Calculated properties

According to r²SCAN, orthorhombic Sn5Ba (Immm) has a states at the Fermi level per eV per atom of its element (Ba 5d) of 0.31, a states at the Fermi level per eV per atom of its element (Sn 5s) of 0.065 and a states at the Fermi level per eV per atom of its element (Sn 5p) of 0.34.

At the r²SCAN level, K2MgPd2O6 (C2/m) shows a r2SCAN gap without the coupling of 1.93 eV.

At the r²SCAN level, monoclinic AcCe2LaN4 (P2/m) shows a mean Bader basin volume (La) of 20.4 Å³, a mean Bader basin volume (Ce) of 18.2 Å³, a mean Bader basin volume (Ac) of 22.8 Å³ and a mean Bader basin volume (N) of 15.9 Å³.

According to r²SCAN+rVV10, C18H20Cl6N2O2Pt (P-1) has a nearest neighbours (H–O) of 0.97 Å, a nearest neighbours (N–H) of 1.05 Å, a nearest neighbours (H–C) of 1.08 Å, a nearest neighbours (N–C) of 1.32 Å, a nearest neighbours (C–C) of 1.37 Å and a nearest neighbours (Pt–Cl) of 2.33 Å.

According to r²SCAN+U, monoclinic RhNi2Cu3O6 (C2/m) has a shear modulus of 46.2 GPa, a Young's modulus of 126 GPa, a Poisson ratio of 0.36, a density of 6.33 g/cm³, a hydrostatic bulk modulus of 137 GPa and a universal anisotropy index of 2.5.

According to r²SCAN, monoclinic ZrPbSr2O6 (P21/c) has a rms displacement at 298 K (Sr, a) of 0.086 Å, a rms displacement at 298 K (Sr, b) of 0.087 Å, a rms displacement at 298 K (Sr, c) of 0.087 Å, a rms displacement at 298 K (Pb, a) of 0.058 Å, a rms displacement at 298 K (Pb, b) of 0.057 Å and a rms displacement at 298 K (Pb, c) of 0.057 Å.

According to HSE06 + SOC, holes in LaBi5O9 (Cm) has a Seebeck coefficient at 600 K (doping 1e+18 per cm³) of 726 μV/K, a Seebeck coefficient at 600 K (doping 1e+19 per cm³) of 528 μV/K, a Seebeck coefficient at 600 K (doping 1e+20 per cm³) of 328 μV/K and a Seebeck coefficient at 600 K (doping 1e+21 per cm³) of 118 μV/K.

According to r²SCAN+rVV10 shifted to the HSE06 gap, monoclinic AgKRbP (P21/m) has a theoretical onset above band gap of 0.31 eV, an onset of direct absorption at 10 per μm of 2.38 eV, a direct absorption at 589 nm of 0.48 per μm and an efficiency of an ideal solar cell 0.5 μm thick by direct absorption of 18.8 %.

According to Boltzmann equation in r²SCAN+rVV10, Mg4Se3S (R3m) has a share of the lattice thermal conductivity that is tunnelling between modes at 300 K by the Boltzmann equation in r2SCAN of 1.03 %, a ratio of the best direction's lattice thermal conductivity to the worst's at 300 K by the Boltzmann equation in r2SCAN of 1.49, a lattice thermal conductivity in its worst direction at 300 K by the Boltzmann equation in r2SCAN of 12.17 W/(m K), a mean width of the phonons, as a share of their frequency, at 300 K by the Boltzmann equation in r2SCAN of 0.73 % and a mean lattice thermal conductivity in r2SCAN with dispersion forces at 300 K of 16.2 W/(m K).

At the r²SCAN+rVV10 level, orthorhombic AuMgCsS2 (Cmme) shows a hole mass (along a) of 0.22 m_e, a hole mass (along c) of 1.5 m_e and a hole mass (along b) of 33 m_e.

At the DFT-LDA level, tetragonal Ga2CuFe (P4/mmm) (+2.4% uniaxial strain along [001], other dimensions held) (remark: doubtful: it relaxed to a cell whose proportions differ from the given one's by over 8%) shows an orbital moment of the most magnetic element of 0.053 μB, an energy relative to the unstrained cell of 3.959 meV/atom and a uniaxial stress, positive in tension of 2.647 GPa.

According to rVV10, tetragonal PbMg2SiSb4 (I-4) (remark: doubtful: it includes the strain energy of another functional's geometry) has an energy of formation of -0.01 eV per atom.

At the r²SCAN level, Rb2Mg(CO3)2 (R-3m) shows an energy of formation of -2.02 eV per atom.

At the r²SCAN with HSE06 band edges level, a missing B atom in monoclinic CuBSeS (Cc) (in the growth that favours it most) shows a formation energy with Fermi level at valence band top (charge 0) of 2.43 eV, a formation energy with Fermi level at valence band top (charge -1) of 2.73 eV, a formation energy with Fermi level at valence band top (charge -2) of 3.42 eV and a formation energy with Fermi level at valence band top (charge -3) of 4.31 eV.

According to HSE, Cs2LiCu3F12 (R-3m) has a theoretical least direct gap of 3.03 eV.

At the r²SCAN level, orthorhombic AlGaO2 (Ima2) shows a net moment of 0.00 μB per atom.

According to r²SCAN + SOC, triclinic BaP8 (P-1) (remark: The undoped crystal's own electrons and holes change the coefficient by 10 μV/K or more up to 10¹⁸ per cm³ at 900 K, and the second set's often at heavier doping and lower temperature too. Those values hang on the gap, and on giving electrons and holes the same relaxation time. r2SCAN usually makes a gap too narrow. HSE06 gives these bands a gap of 1.44 eV) has a undoped conductivity over relaxation time (600 K) of 0.00043 ×10¹⁸ per Ω m s and a undoped conductivity over relaxation time (900 K) of 0.020 ×10¹⁸ per Ω m s.

According to PBE0, the Hf–vacancy complex (Hf_Al–v_Al) in θ-Al2O3 (C2/m) has a transition level above valence band (+1/0) of 1.30 eV, a transition level above valence band (0/-1) of 1.73 eV and a transition level above valence band (-1/-2) of 2.34 eV.

At the TM level, hexagonal CuZnP (P-62m) shows a density of states within about 0.2 eV of the Fermi level of 0.287 states/eV per atom.

At the r²SCAN+rVV10 level, monoclinic UHg2Tl2I6 (C2/m) shows a hole mass (at 4° from c) of 1.1 m_e, a hole mass (along b) of 3.5 m_e and a hole mass (at 4° from the normal to the bc plane) of 8.7 m_e.

According to r²SCAN shifted to the HSE06 gap, gamma0-ZnLi2SiO4 has a refractive index at long wavelengths of 1.64, an electronic permittivity of 2.68, a refractive index at 589 nm of 1.65, a birefringence at long wavelengths of 0.020, a birefringence at 589 nm of 0.021 and a Abbe number of 63.

At the r²SCAN level, TmTaO4 (P2/c) shows an electronic permittivity of 4.33, an ionic permittivity of 12.1, a refractive index of 2.08, a birefringence of 0.079, a reflectance below the gap of 0.123 and an electronic polarisability of 8.92 Å³ per formula unit.

According to r²SCAN+U, monoclinic SnCr2GeO8 (C2/m) has an energy above hull of 65 meV/atom, a density of 5.77 g/cm³ and a formation energy with spin-orbit coupling of -1.942 eV/atom.

At the r²SCAN+rVV10 level, triclinic C15H17N5S2 (P-1) shows a theoretical least direct gap of 2.22 eV.